Calculated properties

crystal; symmetry; functional; result
Y5Si3C; P63/mcm; r²SCAN; "cell volume V 400.3 Å³; number of formula units Z 2; volume per atom 22.24 Å³"
hexagonal molybdenum(IV) sulfide; No. 187; r2SCAN+rVV10; "cell volume V 59.31 Å³; number of formula units Z 1; volume per atom 19.77 Å³"
monoclinic Fe2Li3F7; No. 15; r2SCAN+U; "cell volume V 519.4 Å³; number of atoms in the cell 48"
AuGa3As2Se2; P-4m2; HSE; "cell volume V 190.5 Å³; number of atoms in the cell 8; volume per atom 23.81 Å³"
tetragonal Al2ZnPtSr; No. 107; GGA-PBEsol; "cell volume V 198.9 Å³; number of formula units Z 2"
L12 LaPd3; Pm-3m; PET-OMat-S (machine-learned potential); cell volume V (4 atoms) 75.69 Å³
Hf3ZrS8; Pmmm; MACE-MPA-0 (machine-learned potential); "cell volume V 241.0 Å³; number of atoms in the cell 12; volume per atom 20.08 Å³"
CAsOF7; Cm; r2SCAN+D4; cell volume V (20 atoms) 263.0 Å³
Ag2ZnPbS4; I-4; GAM; "cell volume V 410.8 Å³; number of atoms in the cell 16"
monoclinic AlGa3PSb3; No. 8; r2SCAN+D4; "cell volume V 420.6 Å³; number of formula units Z 2"
TiTaNbSi3; I4mm; r²SCAN; cell volume V (12 atoms) 201.8 Å³
triclinic Cu4Sr4TeSSe4; No. 2; MACE-MPA-0 (machine-learned potential); cell volume V (14 atoms) 365.8 Å³